Simulation summary

ordered Mg0.75Hg0.25Te (space group P-43m, cubic) | rev-vdW-DF2 | unit cell volume (8 atoms) 274.5 Å³
Zr4GeSSe9 (space group Cm) | r2SCAN+D3(BJ) | cell volume 746.4 Å³ | number of formula units Z 2 | volume per atom 24.88 Å³
A15 V3Ir (space group Pm-3n) | r²SCAN | unit cell volume 107.6 Å³ | number of atoms in the cell 8
Ga2Mn2S5 (space group P-3m1, trigonal) | rVV10 (remark: not the ground state) | volume of the conventional unit cell (Z = 1) 181.9 Å³
Al2MnSi (space group P4/nmm, tetragonal) | r²SCAN | volume of the unit cell 105.8 Å³ | number of formula units Z 2
In2Al3As3Sb2 (space group Imm2) | PET-OMat-S (machine-learned potential) | volume of the unit cell (20 atoms) 567.6 Å³ | volume per atom 28.38 Å³
LaO6OsTc (space group P-31c, trigonal) | r²SCAN | unit cell volume 246.4 Å³ | number of atoms in the cell 18
Be2HfSi2Y (space group P-3m1, trigonal) | r²SCAN | volume of the unit cell (6 atoms) 93.90 Å³
Al3Cu3S5Se (space group P31m, trigonal) | HSE06 | unit cell volume (12 atoms) 232.2 Å³
Al2SeY2 (space group R-3m, rhombohedral) | PBEsol | unit-cell volume (hexagonal axes) 335.0 Å³ | number of formula units Z 3
ScRhSi (space group Pnma) | r2SCAN+rVV10 | cell volume V (Z = 4) 189.6 Å³
Al3NO6PSc3 (space group Cm, monoclinic) | r²SCAN | volume of the unit cell (28 atoms) 333.7 Å³ | volume per atom 11.92 Å³
bcc aluminum | PBEsol | volume of the conventional unit cell 33.20 Å³ | number of atoms in the cell 2
CaCuSe3Y (space group Cmcm, orthorhombic) | r²SCAN | volume of the conventional unit cell (Z = 4) 559.0 Å³
LaY2F3At6 (space group Cm) | rVV10 | volume of the conventional unit cell 747.6 Å³ | number of atoms in the cell 24 | volume per atom 31.15 Å³
As2Ga2TaY (space group F222, orthorhombic) | PBEsol | cell volume V 427.8 Å³ | number of formula units Z 4
In3Mg (space group Pm-3m, cubic) | SCAN | unit cell volume (4 atoms) 95.02 Å³
Cu8Pt (space group I4/mmm, tetragonal) | MEAM (force field) | conventional cell volume 219.7 Å³ | number of atoms in the cell 18
rock-salt strontium selenide | HSE06 | volume of the conventional unit cell (8 atoms) 247.0 Å³
B3S10Tl3 (space group P-1, triclinic) | r²SCAN | cell volume V (Z = 2) 721.0 Å³
AsC4Nb2PTa4 (space group Cm, monoclinic) | PET-OMAD-S (machine-learned potential) | unit-cell volume (24 atoms) 335.1 Å³ | volume per atom 13.96 Å³
Sn4Te3S (space group Pmn21) | r2SCAN+rVV10 | volume of the unit cell 492.3 Å³ | number of atoms in the cell 16
CoCrFeO4 (space group Imma, orthorhombic) | r²SCAN | unit cell volume (28 atoms) 287.0 Å³ | volume per atom 10.25 Å³
Be2SbN3 (space group Cmc21) | PBEsol | cell volume 231.3 Å³ | number of formula units Z 4
MgCdTe2 (space group P3m1) | LDA | unit-cell volume 133.4 Å³ | number of atoms in the cell 4
La4SnO8 (space group C2/m) | r2SCAN+U+rVV10 | cell volume V 402.5 Å³ | number of atoms in the cell 26 | volume per atom 15.48 Å³
RuNbO4 (space group Cmmm) | PBEsol | unit cell volume (12 atoms) 132.4 Å³
ScIn2Al2As5 (space group R3m) | PET-OMAD-S (machine-learned potential) | unit-cell volume (hexagonal axes) 1554 Å³ | number of formula units Z 6
ordered Nb0.75Ta0.25Mo (space group P4/mmm, tetragonal) | PBEsol | unit-cell volume (8 atoms) 130.5 Å³
Ga3PAs2 (space group Imm2) | PET-OMat-S (machine-learned potential) | volume of the conventional unit cell 273.4 Å³ | number of formula units Z 2
Ga2Pd3Y3 (space group Cmcm, orthorhombic) | r²SCAN | cell volume V 657.9 Å³ | number of atoms in the cell 32
BCPa (space group Cmcm, orthorhombic) | r²SCAN | volume of the unit cell 153.0 Å³ | number of atoms in the cell 12 | volume per atom 12.75 Å³